Computed values

anisotropic Eliashberg theory in r2SCAN predicts that Zr2AlN MAX phase has a superconducting transition temperature from anisotropic Eliashberg theory in r2SCAN, including any correction for spin-orbit coupling of 0.4 K.
anisotropic Eliashberg theory in r2SCAN predicts that Ti6ON (P-31c) has a superconducting transition temperature from anisotropic Eliashberg theory in r2SCAN, including any correction for spin-orbit coupling of 0.0 K.
anisotropic Eliashberg theory in r2SCAN gives DyRhSi (Pnma) a superconducting transition temperature from anisotropic Eliashberg theory in r2SCAN, including any correction for spin-orbit coupling of 0.5 K.